{"formula": "orthorhombic Mg₂Cd₄Ge₃", "sg": "Immm", "xc": "r²SCAN+rVV10", "magnetic moment [μB per formula unit]": 0.00}
{"formula": "trigonal Na₃CrBr₆", "sg": "P3̄1c", "xc": "r²SCAN+rVV10", "remark": "another spin order may be lower", "magnetic moment [μB per formula unit]": 3.0}
{"formula": "monoclinic Y₄NiAs", "sg": "P2₁/m", "xc": "r2SCAN meta-GGA", "magnetic moment [μB per formula unit]": 1.45}
{"formula": "cubic Lu₂O₃", "xc": "r2SCAN meta-GGA", "magnetic moment [μB per formula unit]": 0.00}
{"formula": "hexagonal Mg₃₂TeSe₂₅S₆", "sg": "P6̄m2", "xc": "r2SCAN meta-GGA", "magnetic moment [μB per formula unit]": 0.00}
{"formula": "tetragonal Na₂BaO", "sg": "P4/nmm", "xc": "DFT (PBEsol)", "magnetic moment [μB per formula unit]": 0.00}
{"formula": "rhombohedral Co₄Si₃B", "sg": "R3", "xc": "r2SCAN meta-GGA", "remark": "the magnetic order is undecided", "magnetic moment [μB per formula unit]": 0.00}
{"formula": "orthorhombic Bi₂Mn₄O₉", "sg": "Pbam", "xc": "PBE+U", "remark": "another spin order may be lower", "magnetic moment [μB per formula unit]": 16.00}
{"formula": "tetragonal Ti₅NbMn₄", "sg": "P4/mmm", "xc": "r2SCAN meta-GGA", "magnetic moment [μB per formula unit]": 0.00}
{"formula": "tetragonal Fe₂AlO₄", "sg": "P4₁22", "xc": "r²SCAN+U", "magnetic moment [μB per formula unit]": 1.00}
{"formula": "cubic Cs₂KMoF₆", "sg": "Fm3̄m", "xc": "DFT (PBEsol)", "magnetic moment [μB per formula unit]": 3.0}
{"formula": "hexagonal Fe₄Pt₃O₁₂", "sg": "P6₃/mmc", "xc": "r²SCAN+U", "magnetic moment [μB per formula unit]": 0.00}
{"formula": "hexagonal Hf₃Ta₃SiAs₂", "sg": "P6̄2m", "xc": "DFT (PBEsol)", "magnetic moment [μB per formula unit]": 0.00}
{"formula": "orthorhombic NbAu₂", "sg": "Immm", "xc": "r2SCAN meta-GGA", "magnetic moment [μB per formula unit]": 0.00}
{"formula": "Sr3Mn2O5(OH)2", "sg": "C2", "xc": "r²SCAN+rVV10", "magnetic moment [μB per formula unit]": 0.00}
{"formula": "Lu2CoGa8", "sg": "P4/mmm", "xc": "r2SCAN meta-GGA", "magnetic moment [μB per formula unit]": 0.00}
{"formula": "trigonal TbCrTeO₆", "sg": "P3̄1c", "xc": "r²SCAN+rVV10", "remark": "4f moments left out", "magnetic moment [μB per formula unit]": 0.00}
{"formula": "orthorhombic KCuMnF₆", "sg": "Pccm", "xc": "r2SCAN meta-GGA", "magnetic moment [μB per formula unit]": 0.00}
{"formula": "tetragonal CaNiO₂", "sg": "P4/mmm", "xc": "DFT (PBEsol)", "magnetic moment [μB per formula unit]": 0.00}
{"formula": "monoclinic CoPdNi₄", "sg": "P2/m", "xc": "HSE06 hybrid DFT", "remark": "doubtful: the cell isn't fully relaxed; another spin order may be lower", "magnetic moment [μB per formula unit]": 6.08}
{"formula": "cubic Y₂Co₂O₇", "sg": "Fd3̄m", "xc": "r²SCAN+U", "magnetic moment [μB per formula unit]": 0.00}
{"formula": "hexagonal RbTa₂PS₂", "sg": "P6₃/mmc", "xc": "r²SCAN+rVV10", "magnetic moment [μB per formula unit]": 0.00}
{"formula": "tetragonal Mg₄VO₅", "sg": "I4/m", "xc": "r2SCAN meta-GGA", "magnetic moment [μB per formula unit]": 0.00}
{"formula": "Ta3RuSn2C", "sg": "Fd-3m", "xc": "DFT (PBEsol)", "magnetic moment [μB per formula unit]": 0.00}